First-principles data

1. Cr$_{4}$Rh$_{2}$Ir$_{3}$ (C2/m): r2SCAN meta-GGA density of states at the Fermi energy 0.86 per eV per atom